First-principles data

We ran r2SCAN+rVV10 on CsSbCl6 in C2/c and found that its elastic constant (C11) is 27.2 GPa, its elastic constant (C12) is 7.6 GPa, its elastic constant (C13) is 9.1 GPa, its elastic constant (C22) is 21.7 GPa, its elastic constant (C23) is 8.3 GPa and its elastic constant (C33) is 27.8 GPa. We ran DFT-r2SCAN on Li₄SBr₂ in No. 91 and found that its electrons per atom (filled shells, S 3p) is 5.5, its band centre from the valence band top (filled shells, S 3p) is -0.70 eV, its electrons per atom (filled shells, Br 4p) is 5.7 and its band centre from the valence band top (filled shells, Br 4p) is -2.48 eV. When Y2CoIn in P4/mmm is calculated with DFT-r2SCAN, the bulk modulus is 68 GPa. When TaRhCoZn in No. 119 (at 5 GPa) is calculated with DFT (LDA), the density of states within about 0.2 eV of the Fermi level is 0.362 states/eV per atom and the mean Fermi velocity is 5.184 10⁵ m/s. When positive charge carriers (holes) in CaFe2O4-type SrSc₂O₄ is calculated with HSE06 + SOC, the Seebeck coefficient at 900 K (doping 1e+18 per cm³) is 799 μV/K, the Seebeck coefficient at 900 K (doping 1e+19 per cm³) is 601 μV/K, the Seebeck coefficient at 900 K (doping 1e+20 per cm³) is 403 μV/K and the Seebeck coefficient at 900 K (doping 1e+21 per cm³) is 209 μV/K. When interstitial N in VTe4 in P4/mcc is calculated with r2SCAN+rVV10, the binding energy of one added N atom is -1.65 eV, the volume that one added N atom takes up is 1.9 Å³ and the change of the cell's net moment with one N atom added is 1.06 μB. When KTP-type TlTiO(PO₄) is calculated with DFT-r2SCAN, the elastic constant (C11) is 167 GPa, the elastic constant (C12) is 46.0 GPa, the elastic constant (C13) is 49.7 GPa, the elastic constant (C22) is 161 GPa, the elastic constant (C23) is 57.8 GPa and the elastic constant (C33) is 173 GPa. We ran r2SCAN+rVV10 on FrNpTe₂ in No. 194 and found that its energy above hull is 0.0 meV/atom, its density is 7.09 g/cm³ and its formation energy with spin-orbit coupling is -1.348 eV/atom. When GeV₂O₆ in No. 2 is calculated with DFT-r2SCAN, the site moments (V) is 0.80 μB. We ran DFT-r2SCAN on Li3Ti4O8 in Cm and found that its volume is 9.2 Å³/atom. We ran r2SCAN+rVV10 on CsSbTe₂ in No. 14 and found that its quadrupole coupling size (Sb) is 213 MHz and its highest NQR line (Sb) is 58.5 MHz. When fcc Cu (110) covered by hexagonal NbSe₂ (0001), lattice match 4 is calculated with r2SCAN+rVV10, the work of separation is 1.64 J/m², the shortest distance across is 2.36 Å and the contact potential is 1.24 eV.